Computed values

magnesium rhodium arsenide Mg4Rh7As6 [Im-3m]; r2SCAN; energy above hull: 0.0 meV/atom; cohesive energy: 4.36 eV/atom; states at Fermi level: 0.33 per eV per atom; unenhanced Sommerfeld coefficient: 13.4 mJ/(mol K²); density: 7.96 g/cm³
zinc nickel oxide ZnNi4O5 [C2/m]; r2SCAN+U; isochoric heat capacity (50 K): 18 J/(mol K); isochoric heat capacity (100 K): 77 J/(mol K); isochoric heat capacity (200 K): 165 J/(mol K); isochoric heat capacity (298 K): 204 J/(mol K); isochoric heat capacity (600 K): 236 J/(mol K); isochoric heat capacity (1000 K): 245 J/(mol K)
MgCoGe2O6 [P-1]; r2SCAN+U; vibrational entropy (50 K): 7 J/(mol K); vibrational entropy (100 K): 34 J/(mol K); vibrational entropy (200 K): 104 J/(mol K); vibrational entropy (298 K): 169 J/(mol K); vibrational entropy (600 K): 314 J/(mol K); vibrational entropy (1000 K): 434 J/(mol K)
intermetallic Mo4Fe3 [P6/mmm]; r2SCAN; energy above hull: 137 meV/atom; cohesive energy: 5.08 eV/atom; states at Fermi level: 0.95 per eV per atom; unenhanced Sommerfeld coefficient: 15.68 mJ/(mol K²); density: 9.50 g/cm³
rubidium platinum rhodium sulfide Rb2Pt2RhS4 [Fmmm]; r2SCAN+rVV10; energy above hull: 52 meV/atom; cohesive energy: 4.37 eV/atom; states at Fermi level: 0.13 per eV per atom; unenhanced Sommerfeld coefficient: 2.70 mJ/(mol K²); density: 6.06 g/cm³; formation energy with spin-orbit coupling: -0.795 eV/atom
intermetallic ScCo5Al4 [P4/mmm]; r2SCAN; energy above hull: 43 meV/atom; cohesive energy: 4.65 eV/atom; states at Fermi level: 0.27 per eV per atom; unenhanced Sommerfeld coefficient: 6.5 mJ/(mol K²); density: 6.12 g/cm³
nickel indium antimonide Ni5InSb [P4/mmm]; r2SCAN; energy above hull: 94 meV/atom; cohesive energy: 4.08 eV/atom; states at Fermi level: 0.28 per eV per atom; unenhanced Sommerfeld coefficient: 4.62 mJ/(mol K²); density: 9.05 g/cm³; formation energy with spin-orbit coupling: -0.050 eV/atom
lanthanum gallium carbide La4Ga2C [I4/mmm]; r2SCAN; energy above hull: 77 meV/atom; cohesive energy: 4.57 eV/atom; states at Fermi level: 0.12 per eV per atom; unenhanced Sommerfeld coefficient: 1.89 mJ/(mol K²); density: 5.72 g/cm³
As1 La1 Ni1 Rh1 Sn1(100) slab [P4/nmm], 6.4 Å film; PBEsol+DMFT; electronic heat capacity coefficient γ: 14.480 mJ/(mol K²)
Zr8Co3Pd [C222]; r2SCAN; energy above hull: 53 meV/atom; cohesive energy: 5.55 eV/atom; states at Fermi level: 1.00 per eV per atom; unenhanced Sommerfeld coefficient: 28.3 mJ/(mol K²); density: 7.39 g/cm³
cobalt silicide Co2Si3 [P-3m1], (0001) surface plane, 4.6 Å film; PBEsol+DMFT; electronic heat capacity coefficient γ: 18.290 mJ/(mol K²)
Ag1 Au1 In2 Pd2 Zr2 [P-4m2]; r2SCAN; energy above hull: 48 meV/atom; cohesive energy: 4.39 eV/atom; states at Fermi level: 0.39 per eV per atom; unenhanced Sommerfeld coefficient: 7.36 mJ/(mol K²); density: 10.4 g/cm³; formation energy with spin-orbit coupling: -0.566 eV/atom
β-AgI [P63mc]; r2SCAN+rVV10; isochoric heat capacity (50 K): 32.6 J/(mol K); isochoric heat capacity (100 K): 44.0 J/(mol K); isochoric heat capacity (200 K): 48.2 J/(mol K); isochoric heat capacity (298 K): 49.2 J/(mol K); isochoric heat capacity (600 K): 49.8 J/(mol K); isochoric heat capacity (1000 K): 49.8 J/(mol K) [experiment: heat capacity = 56.8 J/(mol K) (β, single crystal)]
lutetium cobalt copper carbide LuCo3CuC [P6/mmm], on the lattice of LaCo3CuC; PBEsol+DMFT; electronic heat capacity coefficient γ: 18.804 mJ/(mol K²)
intermetallic Ba3In2SnBi6 [P-3m1]; r2SCAN+rVV10; energy above hull: 118 meV/atom; cohesive energy: 3.07 eV/atom; states at Fermi level: 0.42 per eV per atom; unenhanced Sommerfeld coefficient: 11.8 mJ/(mol K²); density: 7.63 g/cm³; formation energy with spin-orbit coupling: -0.516 eV/atom
intermetallic LaNiAl [C2/m]; PBEsol+DMFT; electronic heat capacity coefficient γ: 3.402 mJ/(mol K²) [experiment: LaNiAl (phase not stated): Sommerfeld coefficient = 1.899 mJ/(mol K²) (heat capacity)]